Calculated properties

## tin(II) tetraborate in Pmn2_1, orthorhombic
an optimally tuned hybrid (PBE-based) results
tuned share of exact exchange at short range: 46.1 %
spread of the Wannier function that it's tuned on: 1.76 Å²

## CsIr2P2 (001) surface in I4/mmm, tetragonal
r²SCAN+rVV10 results
work function: 1.60 eV

## Ti8Pb in I4/mmm, tetragonal
HSE06 results
remark: doubtful: it includes the strain energy of another functional's geometry
formation energy: -0.03 eV/atom

## VMo2S4 in C2/m, monoclinic
r2SCAN results
gap slope with pressure: -29.3 meV/GPa
calculated gap slope with log volume: 2.80 eV
calculated least direct gap slope with log volume: 1.62 eV
log moment slope with log volume: 1.99
hydrostatic bulk modulus: 95.5 GPa

## LaTa3O9 (100) surface in Pnma, orthorhombic, Ta2O3 termination above O, from the bulk band edges
r2SCAN results
surface electron affinity: 2.76 eV

## Pd2CuAg in P4/mmm
r2SCAN results
plasma frequency: 6.50 eV
rms Fermi velocity: 7.34 ×10⁵ m/s
resistivity times mean free path: 9.45 ×10⁻¹⁶ Ω m²
lowest plasma frequency: 5.98 eV
highest plasma frequency: 6.74 eV
resistivity times mean free path along best axis: 8.27 ×10⁻¹⁶ Ω m²

## CoPt2Zn in Pmmm, orthorhombic
r2SCAN results
field gradient Vzz (Co): -4.49 ×10²¹ V/m²
quadrupole coupling size (Co): 45.6 MHz
highest NQR line (Co): 9.23 MHz
field gradient Vzz (Zn): -2.10 ×10²¹ V/m²
field gradient's asymmetry (Zn): 0.44

## wurtzite-stannite Ag2HgSnSe4, +2% axial strain in the [010] direction
PBEsol results
calculated band gap: 0.00 eV

## C12H36Br8N6O2Pd3 in P-1, triclinic
r²SCAN+rVV10 results
electron effective mass: 3.60 m_e

## Fr2CuAgTiS4 in C222, orthorhombic, +2% axial strain in the [010] direction
r2SCAN results
lowest optical phonon at the zone centre (negative if imaginary): 18.54 cm⁻¹
mean electronic relative permittivity: 4.834
long-wavelength refractive index (mean over directions): 2.199

## K2Ag2GeS4 in Fddd, orthorhombic
r²SCAN shifted to the HSE06 gap results
refractive index at 589 nm (along a): 2.31
refractive index at 589 nm (along b): 2.28
refractive index at 589 nm (along c): 2.35

## Ti3SBr7 in P3m1
r²SCAN+U+rVV10 results
site moments (Ti): 0.85 μB
site moments (S): -0.04 μB

## Sc5CoGa4 in P4/mmm, tetragonal, -1% biaxial strain parallel to (001)
PBEsol results
magnetic moment: 0.06 μB/atom

## SrPtIn3 in I4mm, tetragonal
r2SCAN results
wavelength (dip in reflectance): 390 nm
reflectance (dip in reflectance): 47 %

## Al6MoO12 in R-3, rhombohedral
G0W0+BSE results
binding energy of the lowest direct exciton: 1.562 eV
energy of the lowest bright exciton: 3.796 eV
refractive index at 589 nm with excitons: 2.057

## cubic KMgF3(100) on a tetragonal Ba2SnO4(001) substrate
r²SCAN+rVV10 results
work of separation: 2.06 J/m²
shortest distance across: 1.96 Å
interface dipole: 0.782 eV

## La3Pd2In3 in C2/m, monoclinic
r2SCAN results
absorption of a small sphere in water (400 to 700 nm): 22 μm²/μm³
absorption of a small sphere in water (700 to 1350 nm): 5.4 μm²/μm³

## lithium rhodanide in Pnma, orthorhombic
r2SCAN results
electron effective mass: 2.00 m_e

## ThRuAl in Pnma, orthorhombic
r2SCAN results
quadrupole coupling size (Ru): 108 MHz
highest NQR line (Ru): 30.1 MHz
field gradient Vzz (Al): -1.11 ×10²¹ V/m²
field gradient's asymmetry (Al): 0.21
quadrupole coupling size (Al): 3.93 MHz
highest NQR line (Al): 1.17 MHz

## Hf2FePdCu2Al2 in P-4m2, tetragonal
r2SCAN results
formation energy: -0.45 eV/atom

## Cs2BeGeTe4 in Fddd, orthorhombic
r²SCAN+rVV10 results
mean Bader charge (Cs): 0.80 e
mean Bader charge (Be): 1.54 e
mean Bader charge (Ge): 0.50 e
mean Bader charge (Te): -0.91 e

## NaNO in P2_1/c, monoclinic
r2SCAN results
electrons per atom (filled shells, N 2p): 2.9
band centre from the valence band top (filled shells, N 2p): -4.70 eV
electrons per atom (filled shells, O 2p): 4.8
band centre from the valence band top (filled shells, O 2p): -3.00 eV

## Y3AsSe2 in Immm, orthorhombic
r2SCAN results
plasma frequency: 4.97 eV
rms Fermi velocity: 7.68 ×10⁵ m/s
resistivity times mean free path: 15.9 ×10⁻¹⁶ Ω m²
lowest plasma frequency: 4.35 eV
highest plasma frequency: 5.57 eV
resistivity times mean free path along best axis: 13.4 ×10⁻¹⁶ Ω m²

## LiNbO3-type zinc metatitanate in R3c, rhombohedral, Ti_i
r²SCAN with HSE06 band edges results
remark: further charges may be stable
unpaired electrons (charge +4): 0.00
unpaired electrons (charge +3): 1
unpaired electrons (charge +2): 0.00